Formula & Space group & Theory & Result \\
\hline
ScCo2GeC & Cmcm & r²SCAN & interband ε2 (0.5 eV) 32; interband ε2 (0.75 eV) 25; interband ε2 (1 eV) 31; interband ε2 (1.25 eV) 26; interband ε2 (1.5 eV) 22; interband ε2 (2 eV) 18 \\
Ni$_{3}$Hf$_{2}$Sc & P4/mmm & r²SCAN & states at the Fermi level per eV per atom of its element (Sc 3d) 0.62; states at the Fermi level per eV per atom of its element (Hf 5d) 0.62; states at the Fermi level per eV per atom of its element (Ni 3d) 0.42 \\
Co$_{3}$TlS$_{5}$ & P2$_{1}$/m & HSE06 & calculated band gap 0.93 eV \\
Y4Co4Ga & C2/m & r2SCAN+DMFT at 600 K with a fixed double counting, paramagnetic & paramagnet's gap by DMFT 0.0 eV; mass enhancement by DMFT 1.39; electronic heat capacity coefficient γ by DMFT, per formula unit 34.2 mJ/(mol K²); largest instantaneous local moment along one axis by DMFT 1.44 μB; paramagnet's largest lasting local moment along one axis by DMFT 0.35 μB \\
Zn$_{2}$MnSiO$_{6}$H$_{2}$ & P2$_{1}$/c & r2SCAN+U & electrons per atom (filled shells, Zn 3d) 9.9; band centre from the valence band top (filled shells, Zn 3d) -5.91 eV; electrons per atom (filled shells, Mn 3d) 5.2; band centre from the valence band top (filled shells, Mn 3d) -2.24 eV; electrons per atom (filled shells, H 1s) 0.3; band centre from the valence band top (filled shells, H 1s) -7.05 eV \\
rhombohedral K$_4$Er$_3$InO$_8$ (potassium erbium indium oxide) & R$\bar{3}$m & r²SCAN & energy above hull 18 meV/atom; density 6.11 g/cm³ \\
trigonal Ag$_2$TiNbS$_4$ (silver titanium niobium sulfide) & P3 & r2SCAN+rVV10 & energy above competing phases 17 meV/atom; states at Fermi level 0.28 per eV per atom \\
Cs2NaZrCl6 & Fm-3m & r2SCAN+rVV10 & magnetisation 0.040 T \\